{"compound": "ThMoB4", "space_group": "Cmmm", "system": "neutral Mo vacancy, Mo-rich", "method": "r2SCAN", "E_f (unrelaxed) [eV]": 2.66, "total magnetic moment change ΔM [Bohr magnetons]": -2.5}
{"compound": "BaV6S8", "space_group": "#148", "method": "r2SCAN", "nearest-neighbour V–S distance [angstrom]": 2.32, "nearest-neighbour Ba–S distance [angstrom]": 2.97}
{"compound": "Na14Cd2O9", "space_group": "P-3", "method": "r2SCAN", "band gap pressure coefficient [meV/GPa]": 46.9, "calculated dE_g/d ln V [eV]": -2.62, "calculated logarithmic volume derivative of the minimum direct bandgap [eV]": -2.62, "bulk modulus −V(∂P/∂V) [GPa]": 55.9}
{"compound": "TiCu4Al3", "space_group": "I4/mmm", "method": "r2SCAN", "wavenumber of the lowest-lying optical phonon at the Brillouin zone centre (negative if imaginary) [cm-1]": 118.1}
{"compound": "BaLa2WO7", "space_group": "#14", "system": "at 300 K", "method": "r2SCAN", "grain-interior phonon thermal conductivity parallel to a at 100 nm grain size [W/m·K]": 1.6, "single-grain lattice thermal conductivity κ_l (b axis, 100 nm grain) [W/m·K]": 1.8, "grain-interior phonon thermal conductivity parallel to c at 100 nm grain size [W/m·K]": 1.8}
{"compound": "Ti6BeSb2", "space_group": "#189", "method": "r2SCAN", "avg. Bader vol. (Ti) [Å3]": 13.4, "avg. Bader vol. (Be) [Å3]": 16.2, "avg. Bader vol. (Sb) [Å3]": 29.6}
{"compound": "Cs2NaCaBr5", "space_group": "#36", "method": "r2SCAN+rVV10", "volume [Å³ per atom]": 36.1}
{"compound": "Ti2MnCoRh2Ga2", "space_group": "#115", "method": "r2SCAN", "bulk modulus B_0 [GPa]": 162}